Formula	Space group	Theory	Remark	Result
samarium cobalt antimonide SmCoSb<sub>2</sub>	P4/nmm, no. 129	GGA-PBEsol	-	conventional cell volume (8 atoms) 178.8 Å³
ZrGa<sub>2</sub> intermetallic	Cmcm, no. 63	GGA-PBEsol	-	conventional cell volume 214.5 Å³; number of atoms in the cell 12
niobium molybdenum oxide NbMoO<sub>4</sub>	P-42<sub>1</sub>m, no. 113	r²SCAN+U	-	conventional cell volume 144.1 Å³; number of atoms in the cell 12; volume per atom 12.01 Å³
CaLaCoGa intermetallic	F-43m, no. 216	mBEEF	not the ground state	conventional cell volume (Z = 4) 395.1 Å³
D022 tantalum trialuminide	I4/mmm, no. 139	GGA-PBE	-	conventional cell volume (8 atoms) 127.6 Å³
Fe<sub>4</sub>CoPd<sub>2</sub>Ni intermetallic	I4/mmm, no. 139	r²SCAN	-	conventional cell volume (16 atoms) 201.2 Å³
Fr<sub>2</sub>Rb<sub>6</sub>TeSe<sub>3</sub>	Fmm2, no. 42	r²SCAN	-	conventional cell volume 2314 Å³; number of atoms in the cell 48
manganese palladium phosphide Mn<sub>3</sub>Pd<sub>20</sub>P<sub>6</sub>	Fm-3m, no. 225	GGA-PBE	-	conventional cell volume 1760 Å³; number of formula units Z 4